Calculated properties

Compound, Symmetry, Functional, Result
Mg2BN2I, C2/c, DFT (PBEsol), unit cell volume 389.5 Å³; number of atoms in the cell 24; volume per atom 16.23 Å³
CsGaH4, F-43m, PET-OMAD-S (machine-learned potential), unit cell volume 458.0 Å³; number of atoms in the cell 24
C5Ta2W3, P-6m2, vdW-DF2, unit cell volume 115.4 Å³; number of formula units Z 1
Ge2La3Sn4, C2/m, DFT-LDA, unit cell volume (18 atoms) 474.1 Å³
Cs2GaInS3Te, Cm, r2SCAN+rVV10, unit cell volume 548.2 Å³; number of formula units Z 2; volume per atom 34.26 Å³
Pt3S4, Fd-3m, DFT (PBEsol), unit cell volume 981.6 Å³; number of atoms in the cell 56; volume per atom 17.53 Å³
PbCu2SiS4, P3221, HSE06+D3, unit cell volume (Z = 3) 462.0 Å³
Ag2Br8NpPb, P-1, r2SCAN+rVV10, unit cell volume 377.6 Å³; number of formula units Z 1
Cl4O2Pd3Pt, C2/m, DFT (PBEsol), unit cell volume (20 atoms) 396.8 Å³
SSe3Sn3Te2, P1, rVV10, unit cell volume (9 atoms) 254.9 Å³
Co3PtAl4, Im-3m, MS-B86bl, unit cell volume (Z = 2) 198.2 Å³
MgPd2, Pnma, r2SCAN meta-GGA, unit cell volume 183.2 Å³; number of atoms in the cell 12